DFT results

* LiCu3 in Pm-3m: LAK unit-cell volume (Z = 1) 49.39 Å³
* HfTaCo2 in Fm-3m: DFT (r2SCAN) unit-cell volume (Z = 4) 241.9 Å³
* 1T-NiTe2 in P-3m1: vdW-DF2 unit-cell volume (Z = 1) 82.81 Å³
* La2AlSn2 in Immm: DFT (r2SCAN) unit-cell volume (Z = 2) 288.6 Å³
* BaCu2O2 in I41/amd: rigid-ion Morse (force field) (remark: doubtful: it relaxed to a cell whose proportions differ from the given one's by over 8%) unit-cell volume 320.9 Å³, number of formula units Z 4, volume per atom 16.05 Å³
* cadmium tin diphosphide chalcopyrite: DFT (r2SCAN) unit-cell volume 408.3 Å³, number of atoms in the cell 16
* La2FeIr4Si3 in P-4m2: hybrid DFT (HSE06) (remark: not the ground state) unit-cell volume (Z = 1) 175.3 Å³
* tantalum tetratelluride in P4/mcc: PET-OMAD-S (machine-learned potential) unit-cell volume (Z = 2) 288.4 Å³, volume per atom 28.84 Å³
* copper(II) sulphide in F-43m: DFT (PBEsol) unit-cell volume (8 atoms) 134.9 Å³, volume per atom 16.86 Å³
* Mg5Zn3S8 in R3m: DFT (PBE) unit-cell volume (hexagonal axes) 843.7 Å³, number of formula units Z 3
* SnMo2S5Se in Cm: rVV10 unit-cell volume 383.3 Å³, number of atoms in the cell 18
* C8H5ClN2O6 in P-1: r²SCAN+rVV10 unit-cell volume (Z = 2) 474.8 Å³, volume per atom 10.79 Å³
* K2In2I5Br in P1: PET-OMAD-S+D3(BJ) (machine-learned potential) unit-cell volume (10 atoms) 383.7 Å³
* ErRuSi in P4/nmm: DFT (r2SCAN) unit-cell volume 112.1 Å³, number of formula units Z 2
* Hf2Pt2InSb in I-42d: DFT (PBEsol) unit-cell volume 501.5 Å³, number of formula units Z 4
* SrSe4 in C2/c: DFT (r2SCAN) unit-cell volume 548.3 Å³, number of atoms in the cell 20